{"formula": "C6 Mo2 Si3 V1", "sg": "P3m1, No. 156", "xc": "r2SCAN", "unit cell volume (Z = 1) [Å³]": 135.3}
{"formula": "body-centered cubic tantalum", "xc": "PBEsol", "conventional cell volume (2 atoms) [Å³]": 35.44}
{"formula": "LiS", "sg": "I4/mmm", "xc": "PET-OMat-S (machine-learned potential)", "unit cell volume (8 atoms) [Å³]": 167.4}
{"formula": "Ge4 S1 Se1 Te2", "sg": "C2/m, No. 12", "xc": "SevenNet-0 (machine-learned potential)", "unit-cell volume [Å³]": 389.6, "number of atoms in the cell": 16}
{"formula": "Cd2SSe", "sg": "P3m1", "xc": "vdW-DF-cx", "volume of the conventional unit cell (4 atoms) [Å³]": 108.9, "volume per atom [Å³]": 27.21}
{"formula": "scandium oxide (Sc2O3)", "sg": "Pbcn, No. 60", "xc": "MACE-MPA-0 (machine-learned potential)", "cell volume V [Å³]": 230.1, "number of formula units Z": 4}
{"formula": "Zr2MoGa2", "sg": "P4/mbm", "xc": "r2SCAN", "volume of the conventional unit cell (Z = 2) [Å³]": 180.8}
{"formula": "Mg1 S3 Zn2", "sg": "P3m1, No. 156", "xc": "PBE", "cell volume V (12 atoms) [Å³]": 253.7}